{"formula": "Ti6AgAu", "sg": "I4/mmm", "xc": "WC", "remark": "doubtful; another spin order may be lower", "magnetic moment per formula unit [μB]": 0.64}
{"formula": "MgMoF8", "sg": "P21", "xc": "r²SCAN+rVV10", "M_tot [μB per formula unit]": 0.00}
{"formula": "Li2AuCoO4", "sg": "Pm", "xc": "HSE06", "total spin moment [μB per formula unit]": 0.00}
{"formula": "K6MnCl8", "sg": "Fm-3m", "xc": "r2SCAN", "remark": "another spin order may be lower", "total spin moment [μB/formula unit]": 5.00}
{"formula": "Ca2VWO6", "sg": "P21/c", "xc": "r²SCAN+U", "total spin moment [μB per formula unit]": 0.00}
{"formula": "CaLaCo4P4", "sg": "P4/mmm", "xc": "rMS-RPBEl", "net magnetic moment [μB/formula unit]": 2.68}
{"formula": "UAgAl", "sg": "P63/mmc", "xc": "r2SCAN", "remark": "another spin order may be lower", "magnetic moment [μB/formula unit]": 3.22}
{"formula": "HfCCl8", "sg": "P-1", "xc": "r²SCAN+rVV10", "total spin moment [μB per formula unit]": 0.00}